Computed values

crystal & symmetry & theory & constant-pressure heat capacity at 300 K from a machine-learning potential [J/(mol K)] \\
\hline
orthorhombic Tl$_{2}$TeSe$_{4}$ & Pmn2$_{1}$ & a learned potential, quasi-harmonic to first order, at constant pressure, on a structure that the potential relaxed and DFT didn't & 176.4 \\
orthorhombic cadmium orthosilicate (Cd2SiO4) & Fddd & a learned potential, quasi-harmonic to first order, at constant pressure, on a structure that the potential relaxed and DFT didn't & 129.5 \\
half-Heusler ScPtSb & - & PET-OMAD, quasi-harmonic to first order, at constant pressure (on a structure that the potential relaxed and DFT didn't) & 72.0 \\
orthorhombic CsSbTeO$_{6}$ & Imma & PET-OMAD, quasi-harmonic to first order, at constant pressure (on a structure that the potential relaxed and DFT didn't) & 176.4 \\
hexagonal Zr$_{3}$Ta$_{2}$Ir$_{3}$S & P6$_{3}$/mcm & a learned potential, quasi-harmonic to first order, at constant pressure, on a structure that the potential relaxed and DFT didn't & 214.2 \\
hexagonal Y$_{2}$CI & P6$_{3}$/mmc & PET-OMAD, quasi-harmonic to first order, at constant pressure (on a structure that the potential relaxed and DFT didn't) & 92.8 \\
La3Pd3Sb4 & I-43d & a learned potential, quasi-harmonic to first order, at constant pressure, on a structure that the potential relaxed and DFT didn't & 249 \\
orthorhombic Pd$_{5}$TlP$_{3}$ & Cmcm & a learned potential, quasi-harmonic to first order, at constant pressure, on a structure that the potential relaxed and DFT didn't & 215.1 \\
Dy3Pt4Ga4 & Immm & a learned potential, quasi-harmonic to first order, at constant pressure, on a structure that the potential relaxed and DFT didn't & 271 \\
tetragonal Tm$_{2}$Hg$_{4}$CdZn & P4/mmm & a learned potential, quasi-harmonic to first order, at constant pressure, on a structure that the potential relaxed and DFT didn't & 205.6 \\
rhombohedral yttrium sulfide (Y2S3) & R$\bar{3}$c & PET-OMAD, quasi-harmonic to first order, at constant pressure (on a structure that the potential relaxed and DFT didn't) & 117.0 \\
Pr2MgAg3Au4 & R-3m & a learned potential, quasi-harmonic to first order, at constant pressure, on a structure that the potential relaxed and DFT didn't & 251 \\
CsLa2CuSe4 & Cmcm & a learned potential, quasi-harmonic to first order, at constant pressure, on a structure that the potential relaxed and DFT didn't & 197.6 \\
cubic La$_{3}$Ni$_{3}$Sb$_{4}$ & I$\bar{4}$3d & a learned potential, quasi-harmonic to first order, at constant pressure, on a structure that the potential relaxed and DFT didn't & 247 \\
LiZn2BO4 & Pc & PET-OMAD, quasi-harmonic to first order, at constant pressure (on a structure that the potential relaxed and DFT didn't) & 137.6 \\
monoclinic MnBO$_{3}$ & C2/c & PET-OMat, quasi-harmonic to first order, at constant pressure (on a structure that the potential relaxed and DFT didn't) & 81.5 \\
tetragonal LuRhPdGe$_{2}$ & I$\bar{4}$m2 & a learned potential, quasi-harmonic to first order, at constant pressure, on a structure that the potential relaxed and DFT didn't & 121.0 \\
cubic protactinium (Pa) & Fm$\bar{3}$m & PET-OMat, quasi-harmonic to first order, at constant pressure (on a structure that the potential relaxed and DFT didn't) & 24.7 \\
cubic VOsSb & F$\bar{4}$3m & PET-OMat, quasi-harmonic to first order, at constant pressure (on a structure that the potential relaxed and DFT didn't) & 71.4 \\
CuNi3O4 & Cmmm & PET-OMat, quasi-harmonic to first order, at constant pressure (on a structure that the potential relaxed and DFT didn't) & 171.2 \\
monoclinic DyWN$_{2}$ & C2/m & PET-OMat, quasi-harmonic to first order, at constant pressure (on a structure that the potential relaxed and DFT didn't) & 78.8 \\
delafossite CuCoO2 & R-3m & PET-OMAD, quasi-harmonic to first order, at constant pressure (on a structure that the potential relaxed and DFT didn't) & 73.2 \\
cubic U$_{4}$Os$_{7}$Si$_{6}$ & Im$\bar{3}$m & PET-OMat, quasi-harmonic to first order, at constant pressure (on a structure that the potential relaxed and DFT didn't) & 391 \\
L21 Ru$_{2}$NbAl & - & PET-OMAD, quasi-harmonic to first order, at constant pressure (on a structure that the potential relaxed and DFT didn't) & 91.2 \\